Computed values

1. LaScGe2 (Pnma): DFT (r2SCAN) number of electrons in occupied 5d states per La atom 2.2, E_F-referenced center of mass of the occupied La 5d partial DOS -2.26 eV, number of electrons in occupied 4f states per La atom 0.2, E_F-referenced center of mass of the occupied La 4f partial DOS -1.55 eV, number of electrons in occupied 3d states per Sc atom 1.8, E_F-referenced center of mass of the occupied Sc 3d partial DOS -1.54 eV
2. CaCu2Se2 (P-3m1): PET-OMAD-S (machine-learned potential) second-order elastic constant C44 5.86 GPa, ν_VRH 0.383